Computed values

DFT-PBEsol gives FeIr [R-3m, No. 166] a volume of the unit cell (hexagonal axes) of 76.77 Å³ and a number of formula units Z of 3. Stillinger-Weber (force field) predicts that cadmium sulfide [P6_3mc, No. 186] has a cell volume of 993.2 Å³ and a number of atoms in the cell of 40. DFT (LDA) gives Ti7Be4PbBa7O26 [Cm, No. 8] a unit cell volume of 1049 Å³, a number of formula units Z of 2 and a volume per atom of 11.66 Å³. DFT-r2SCAN gives Hf3LiN4 [Pm-3m, No. 221] a cell volume V (8 atoms) of 88.32 Å³. PET-OMat-S (machine-learned potential) predicts that NiPtGeSi [Pmn2_1, No. 31] has a unit cell volume of 116.5 Å³, a number of atoms in the cell of 8 and a volume per atom of 14.57 Å³. DFT-r2SCAN predicts that ScNi4Si3 [Cm] has a unit cell volume of 800.0 Å³ and a number of formula units Z of 8. DFT-r2SCAN predicts that CdH2 [Fm-3m, No. 225] has a unit cell volume of 129.9 Å³ and a number of formula units Z of 4. PET-OMAD-S (machine-learned potential) predicts that Cd2SSe [P-4m2] has a unit cell volume of 105.5 Å³ and a number of formula units Z of 1. DFT-PBEsol gives K2CdGeSe4 [I-42m] a volume of the unit cell (Z = 2) of 427.7 Å³. DFT-PBE predicts that In3AsSb2 [Imm2] has a unit cell volume (12 atoms) of 413.0 Å³. AM05 predicts that AuLa2Sb [P4/mmm, No. 123] has a conventional cell volume (4 atoms) of 111.1 Å³. OFR2 gives CsSeO4 [P-1, No. 2] (remark: doubtful: it relaxed to a cell whose proportions differ from the given one's by over 8%) a volume of the unit cell (12 atoms) of 227.5 Å³ and a volume per atom of 18.95 Å³. r²SCAN+SOC predicts that V3WRu2 [Cmmm] has a volume of the unit cell of 328.4 Å³ and a number of formula units Z of 4. DFT-r2SCAN gives RuTiSi [Pnma, No. 62] a unit cell volume of 173.1 Å³ and a number of atoms in the cell of 12. optB88-vdW predicts that LaAlO3 [Imma] has a unit cell volume of 223.9 Å³ and a number of atoms in the cell of 20. DFT-PBE predicts that Ta2NbCo8Al [P3m1] has a unit cell volume (Z = 1) of 149.4 Å³. HSE06+D3 predicts that Cu2MgTe2 [R-3m] has a unit cell volume (hexagonal axes, Z = 3) of 311.4 Å³. PET-MAD-S 1.6+D3(BJ) (machine-learned potential) predicts that CaC2-type barium peroxide has a volume of the conventional unit cell (6 atoms) of 97.76 Å³. r²SCAN+rVV10 gives Ag2CdGeTe4 [I-4] a cell volume V of 506.7 Å³, a number of atoms in the cell of 16 and a volume per atom of 31.67 Å³. GFN1-xTB (tight binding) predicts that Ti4C3O [Cmmm, No. 65] has a volume of the conventional unit cell of 156.9 Å³ and a number of formula units Z of 2. DFT-PBE gives potassium plumbate [Cmcm, No. 63] a unit cell volume of 478.8 Å³ and a number of atoms in the cell of 24. DFT-r2SCAN gives Fe9ZrHf2 [R-3m, No. 166] a cell volume (hexagonal axes) of 505.4 Å³ and a number of atoms in the cell of 36. rigid-ion Morse (force field) gives Ge3SnO8 [Cmmm, No. 65] a unit cell volume of 240.2 Å³, a number of formula units Z of 2 and a volume per atom of 10.01 Å³. PBE+D3(BJ) gives cubic zinc telluride a cell volume of 234.1 Å³, a number of atoms in the cell of 8 and a volume per atom of 29.26 Å³.